| Compound | Space group | Functional | Result |
|---|---|---|---|
| RaNiAtO6 | C2 | r2SCAN+U | sizes of spin moments (with spin-orbit coupling, Ni) 1.00 μB; net spin moment (with spin-orbit coupling) 1.00 μB per formula unit |
| K3PuZr2Te6 | C2/m | r2SCAN+rVV10 | sizes of spin moments (with spin-orbit coupling, Pu) 4.96 μB; sizes of spin moments (with spin-orbit coupling, Zr) 0.50 μB |
| Na2MnI2Br2 | Cmmm | r2SCAN+U+rVV10 | sizes of spin moments (with spin-orbit coupling, Mn) 4.58 μB |
| AmSe2I2 | P-1 | r2SCAN+rVV10 | sizes of spin moments (with spin-orbit coupling, Am) 5.72 μB; sizes of spin moments (with spin-orbit coupling, Se) 0.19 μB |
| Li2Fe2NpO6 | C2/m | r2SCAN+U | sizes of spin moments (with spin-orbit coupling, Fe) 3.41 μB; sizes of spin moments (with spin-orbit coupling, Np) 1.14 μB |
| Cu3ReBr2F6 | C2/m | r2SCAN meta-GGA | sizes of spin moments (with spin-orbit coupling, Re) 1.27 μB; net spin moment (with spin-orbit coupling) 1.95 μB per formula unit |
| ScHfCu | P4/nmm | r2SCAN meta-GGA | sizes of spin moments (with spin-orbit coupling, Sc) 0.39 μB; net spin moment (with spin-orbit coupling) 0.86 μB per formula unit |
| NiPd6Sb | C2/m | r2SCAN meta-GGA | sizes of spin moments (with spin-orbit coupling, Ni) 1.20 μB; net spin moment (with spin-orbit coupling) 1.49 μB per formula unit |